- Bi2CdGeO6 (#60): r²SCAN DOS effective mass m_d* of the conduction band 0.39 m_e, conduction band effective density of states N_c at 300 K 6.1e+18 cm^-3, splitting between the lowest and second-lowest conduction bands 1.10 eV, hole effective mass m_h* 2.8 m_e, valence band DOS mass 3.7 m_e, effective valence band density of states (300 K) 1.8e+20 cm^-3
- Nd-Mg-Ga compound NdMgGa (#189), (0001) surface, Nd3Ga termination above Mg3Ga2 and, on the other side, Mg3Ga2 termination above Nd3Ga: r²SCAN mean specific surface energy 1.27 J/m², tensile surface stress averaged over both faces and all in-plane directions 0.2 N/m
- strontium magnesium copper silicide SrMgCu2Si2 (#164): r²SCAN Sr 4d PDOS at E_F (states/eV/Sr atom) 0.53, Cu 3d PDOS at E_F (states/eV/Cu atom) 0.14, Si 3p PDOS at E_F (states/eV/Si atom) 0.62
- Rh-Ni-Sn compound RhNi2Sn (#123): PBEsol+SOC magnetic moment per atom 0.12 Bohr magnetons per atom